{"compound": "K₂ZnSnTe₄ (potassium zinc tin telluride)", "space_group": "I4̄2m, No. 121", "method": "DFT (PBEsol)", "unit cell volume (Z = 2) [Å³]": 510.3}
{"compound": "Sc-Ir-Co compound Sc₂IrCo", "space_group": "I4₁/amd, No. 141", "method": "PET-OMat-S (machine-learned potential)", "unit cell volume [Å³]": 516.0, "number of formula units Z": 8}
{"compound": "Ga₃P₄ (gallium phosphide)", "space_group": "Cm, No. 8", "method": "r²SCAN+rVV10", "unit cell volume (Z = 20) [Å³]": 2772}
{"compound": "NaLuTe₂ (sodium lutetium telluride)", "space_group": "P3̄m1, No. 164", "method": "BEEF-vdW", "unit cell volume [Å³]": 126.6, "number of formula units Z": 1}
{"compound": "Sc₁₇Ti₄Ta₄C₂₁ (scandium titanium tantalum carbide)", "space_group": "P1̄, No. 2", "method": "r2SCAN meta-GGA", "unit cell volume (Z = 1) [Å³]": 611.3}
{"compound": "RbGdS2", "space_group": "R-3m", "method": "DFT (PBE)", "unit cell volume (hexagonal axes, 12 atoms) [Å³]": 340.6}
{"compound": "RuSi₄P₄", "space_group": "P1, No. 1", "method": "BLYP", "unit cell volume (Z = 1) [Å³]": 164.6}
{"compound": "CuBC₄N₄", "space_group": "P4̄3m, No. 215", "method": "OFR2", "unit cell volume [Å³]": 156.1, "number of atoms in the cell": 10}